Simulation summary

alpha-VSr2O4 in I4/mmm, #139; vdW-DF (remark: doubtful); unit cell volume 193.6 Å³; number of atoms in the cell 14
HfBaO2 in R3m, #160; PBE; unit cell volume (hexagonal axes, Z = 3) 246.0 Å³
BaCdS2O8 in R-3; SCAN+rVV10; unit cell volume (hexagonal axes, Z = 3) 474.1 Å³
Mo2Er2C3 in C2/m, #12; r2SCAN; unit cell volume (14 atoms) 202.2 Å³
Fe3Mn3HfGe6 in P2, #3; PBEsol; unit cell volume (13 atoms) 171.9 Å³
Co2BO4 in Imma, #74; r2SCAN+U; unit cell volume (28 atoms) 233.2 Å³; volume per atom 8.330 Å³
Ba3Lu2O6 in I4/mmm; r2SCAN; unit cell volume 395.7 Å³; number of atoms in the cell 22
PaCsCl6 in F-43m, #216; r2SCAN+rVV10; unit cell volume (Z = 4) 1129 Å³
Fe2RbAs2 in I4/mmm, #139; PBEsol; unit cell volume 197.3 Å³; number of formula units Z 2
Zn2Fe2OTe3 in C222, #21; HISS (remark: doubtful: it relaxed to a cell whose proportions differ from the given one's by over 8%); unit cell volume 379.3 Å³; number of atoms in the cell 16
W4Re in I4/mmm; PBEsol; unit cell volume 154.8 Å³; number of atoms in the cell 10
Li7TmPt2 in R-3m; r2SCAN; unit cell volume (hexagonal axes, Z = 3) 517.5 Å³
AgRb5Te3 in P-62m, #189; PBEsol; unit cell volume 425.9 Å³; number of atoms in the cell 9
PbHg3Te4 in P-43m, #215; r2SCAN; unit cell volume 309.7 Å³; number of atoms in the cell 8; volume per atom 38.71 Å³
HfSiO4 in F-43m; PBEsol; unit cell volume (Z = 4) 547.7 Å³
L12 MnNi3; revPBE; unit cell volume (Z = 1) 46.54 Å³